* La2MgPdO6 [#14]: DFT-r2SCAN shortest Pd–O distance 2.00 Å, shortest Mg–O distance 2.05 Å, shortest La–O distance 2.41 Å
* IrPt3 [#166]: DFT-r2SCAN shortest Ir–Pt distance 2.72 Å, first-neighbor distance r(Pt–Pt) 2.78 Å